Calculated properties

| formula | space group | system | functional | static ε$_{r}$ |
|---|---|---|---|---|
| orthorhombic HfSi$_{2}$GeO$_{8}$ | Cmm2 | at 4.5 GPa | DFT-r2SCAN | 31 |
| monoclinic Sc$_{2}$AlGaN$_{4}$ | C2/m | - | DFT-PBEsol | 37 |
| tetragonal GaZrMoO$_{6}$ | P4$_{2}$nm | - | r²SCAN+U and HSE06 | 115 |
| orthorhombic PaO$_{2}$Br | Cmcm | - | DFT-r2SCAN | 14 |